ReW3 [Pm-3n] by r2SCAN => conventional cell volume (8 atoms) 126.0 Å³
WNb5 [C2/m] by optPBE-vdW => cell volume V 213.4 Å³, number of formula units Z 2
ScAlB2O6 [P312] by r2SCAN => unit cell volume 90.80 Å³, number of atoms in the cell 10, volume per atom 9.080 Å³
Zr3NbC4 [R-3m] by r2SCAN => conventional cell volume (hexagonal axes, 24 atoms) 301.7 Å³